Simulation summary

Calculations on electrons in ordered Ba0.5Sr0.5TiO3 (I4mm) with r²SCAN + SOC yield a thermopower at 300 K for a doping level of 1e+18 cm⁻³ of -524 μV/K, a thermopower at 300 K for a doping level of 1e+19 cm⁻³ of -328 μV/K, a thermopower at 300 K for a doping level of 1e+20 cm⁻³ of -152 μV/K and a thermopower at 300 K for a doping level of 1e+21 cm⁻³ of -36 μV/K.
Calculations on YLaNa2F8 (I-4m2) with HSE06 yield a computed smallest valence-to-conduction band separation at the same k-point of 9.12 eV and a computed fundamental gap including spin–orbit effects of 9.09 eV.
Calculations on C12H34Cl2N4O2P2Pt (P-1) with r²SCAN+rVV10 yield a shear modulus of 5.6 GPa, an E-modulus of 14.8 GPa, a transverse contraction ratio of 0.31, a density ρ of 1.88 g/cc, a bulk modulus B of 12.0 GPa and a universal anisotropy index A^U of 1.7.
With r2SCAN, we obtain for Gd5Pb3 (P63/mcm) a slope of ω(P) for the highest-energy phonon of 3.9 cm-1/GPa, a Grueneisen coefficient of the highest-lying vibrational mode of 1.50, a lowest mode Grüneisen parameter γ_i, excluding modes below 50 cm-1 of 0.8 and a bulk modulus of 56 GPa.
With r²SCAN+U, we obtain for an O interstitial in hexagonal cobalt(II) oxide an E_b of one added O atom of -0.96 eV, a ΔV_rel(O_i) of 0.9 Å³, a change in total magnetization of the cell upon insertion of one O atom of 2 Bohr magnetons and an abs(ΔV) for one added O atom of 0.9 Å³.
With r²SCAN+rVV10, we obtain for POBr3 (phosphorus oxybromide) (Pnma) a m_e* of 1.30 m_0.
Calculations on Mn2Ni3Pt3 (Pmmm) with r2SCAN yield a DOS(E_F) of 0.52 per eV per atom.
With r²SCAN+rVV10, we obtain for LaNdH2I4 (P-6m2) a d_NN(La–H) of 2.40 Å, a d_NN(Nd–H) of 2.40 Å, a d_NN(Nd–I) of 3.22 Å and a d_NN(La–I) of 3.26 Å.
With r2SCAN, we obtain for V5Ge2As (I4/mcm) a volume per atom of 13.7 Å³ per atom.
Calculations on Si incorporated on the Ga sublattice neighboring Sn incorporated on the In sublattice in InGaZnO4 (IGZO) (P2/m) (ordered alloy phase) with HSE06 yield a net spin magnetic moment m_s at defect charge +2 of 0 Bohr magnetons.
Calculations on MnCe2Li3S6 (C2/m) with r2SCAN yield a spin polarization P of the electric current of 100 %.
With r²SCAN+rVV10 and r²SCAN, we obtain for GeSb2Te4 (GST124) (R3m) a maximum thickness-shear-mode (TSM) coupling coefficient k² of 2.9 %, a maximum effective transverse piezoelectric coefficient e_31,f of 0.80 C m⁻² and a maximum piezoelectric energy-harvesting figure of merit (FOM) of 0.6 GPa.
With HSE06, we obtain for the (-221) surface of Mg4TiN4 (P-1) (ending in Mg4TiN4 over Mg4TiN4, from the bulk band edges) a conduction band minimum below the vacuum level of 1.84 eV.
Calculations on NbW2S4Te2 (Cm) (at 3 GPa) with optB88-vdW yield a density of states N(E) averaged over approximately E_F ± 0.2 eV of 0.422 states/eV per atom.
With r2SCAN, we obtain for ZnRhLa2 (P2/m) a ħω_p (intraband, unscreened) of 3.78 eV, a minimum unscreened plasma energy over polarizations of 3.23 eV, a lowest plasmon energy of 11.31 eV, a solar absorptance α_s (opaque) of 43 %, a luminous transmittance T_lum for a 10 nm thin film of 22 % and a width of the hyperbolic frequency range of 0.00 eV.
With HSE06, we obtain for CuPdSrGe2 (I-4m2) a computed electronic band gap of 0.00 eV.
Calculations on Al2GaRuSc3Ge2 (Amm2) with r2SCAN yield an E_form of -0.82 eV per atom.
Calculations on Sm3CuSiS7 (P63) with r2SCAN (remark: signs depend on the cell's orientation) yield an ionic contribution to the clamped EO tensor element r33 of -0.94 pm/V, an ionic contribution to the clamped EO tensor element r13 of 0.47 pm/V, an ionic contribution to the clamped EO tensor element r51 of 0.01 pm/V and an ionic contribution to the clamped EO tensor element r41 of 0.01 pm/V.
Calculations on YK2Cs3F9 (P-3m1) with r2SCAN yield an average Bader volume per Cs atom of 38.4 Å³, an average Bader volume per K atom of 17.7 Å³, an average Bader volume per Y atom of 12.1 Å³ and an average Bader volume per F atom of 18.5 Å³.
Calculations on GaSiO3 (P-31m) with a thermal average over PBEsol's bands (fitted to HSE06's) yield a HSE06 conductivity effective mass of electrons of 0.395 m_0.
With r2SCAN, we obtain for SnPtCa (Pnma) a 3d-projected local density of states at the Fermi level per eV per calcium atom of 0.26, a 5d-projected local density of states at the Fermi level per eV per platinum atom of 0.19, a 5s-projected local density of states at the Fermi level per eV per tin atom of 0.039 and a 5p-projected local density of states at the Fermi level per eV per tin atom of 0.49.
Calculations on NiAg3Br2F6 (C2/m) with r²SCAN+U yield a 4d-projected local density of states at the Fermi level per eV per silver atom of 0.31, a 3d-projected local density of states at the Fermi level per eV per nickel atom of 0.079, a 4p-projected local density of states at the Fermi level per eV per bromine atom of 0.38 and a 2p-projected local density of states at the Fermi level per eV per fluorine atom of 0.080.
Calculations on Sn3Pt2NiCeLa2 (Amm2) with r2SCAN yield a DOS(E_F) of 0.42 per eV per atom.
With r²SCAN+U, we obtain for BaNiF6 (barium hexafluoronickelate(IV)) (R-3m) an energy spacing of the two uppermost valence bands of 0.00 eV.
Calculations on BaPtF6 (barium hexafluoroplatinate) (R-3) with r2SCAN yield an elastic stiffness C15 of -1.2 GPa.
Calculations on MoZrO4 (I41/amd) with r²SCAN+U yield a site magnetic moment (max.) of 1.31 Bohr magnetons, a saturation magnetization of 0.37 T and an energy gain of the FM state over the most stable alternative spin configuration of 1 meV per magnetic atom.
Calculations on the 119Sn Mössbauer spectrum of SnFe2MnN (P4/mmm) with r2SCAN yield a tin isomer shift referenced to SnO2 or CaSnO3 of 1.72 mm/s, a Mössbauer quadrupole splitting of tin of -0.47 mm/s, a V_zz(Sn) of 5.68 ×10²¹ V/m² and a η_Q(Sn) of 0.00.
With r2SCAN, we obtain for HfNiIrGa (I-4m2) a per-atom electron population of the occupied Hf(5d) states of 3.1, a hafnium 5d band centre (filled states only, Fermi level at zero) of -3.41 eV, a per-atom electron population of the occupied Ni(3d) states of 8.8, a nickel 3d band centre (filled states only, Fermi level at zero) of -2.25 eV, a per-atom electron population of the occupied Ir(5d) states of 8.0 and an iridium 5d band centre (filled states only, Fermi level at zero) of -3.39 eV.
Calculations on Pd3Sc2Ca (P4/mmm) with r2SCAN yield an energy of the highest-frequency phonon mode of 33 meV.
With r²SCAN+rVV10, we obtain for CuNaK4As2 (P63/mmc) a d_NN(Cu–As) of 2.29 Å, a d_NN(Na–Cu) of 3.22 Å and a d_NN(K–As) of 3.26 Å.
Calculations on InSn3Bi (P21/m) with r²SCAN+rVV10 yield a computed fundamental gap including spin–orbit effects of 0.00 eV.
Calculations on V4(P4O13)(PO4)(P2O7) (P-1) with r²SCAN+U yield a per-atom electron population of the occupied V(3d) states of 3.0, an occupied V 3d band centre relative to the VBM of -2.90 eV, a per-atom electron population of the occupied P(3p) states of 1.0, an occupied P 3p band centre relative to the VBM of -7.14 eV, a per-atom electron population of the occupied O(2p) states of 5.0 and an occupied O 2p band centre relative to the VBM of -4.80 eV.